Simulation summary

H (Cmce); rev-vdW-DF2 (remark: doubtful); unit cell volume 94.80 Å³; number of atoms in the cell 8
orthorhombic C1 N2 Ti3 (Cmcm); r2SCAN+rVV10; conventional cell volume 231.1 Å³; number of formula units Z 4
cubic intermetallic Y₂AgGa (Fm3̄m); r²SCAN; conventional cell volume (16 atoms) 375.2 Å³; volume per atom 23.45 Å³
tetragonal intermetallic V₆AlGa (P4̄m2); PBEsol; volume of the unit cell 212.8 Å³; number of formula units Z 2
tetragonal KCuC₂ (potassium copper carbide) (P4₂/mmc); MS-PBEl; volume of the unit cell 196.1 Å³; number of formula units Z 2
orthorhombic intermetallic Zr₃W₃Zn₄ (Amm2); PET-OMAD-S (machine-learned potential); unit cell volume (Z = 2) 327.9 Å³
orthorhombic Cl2 Cu3 P2 Sb1 (Fmm2); PBE; unit cell volume 665.1 Å³; number of formula units Z 4; volume per atom 20.79 Å³
SbSeS (Cm); HSE06+D3; unit cell volume 624.7 Å³; number of atoms in the cell 24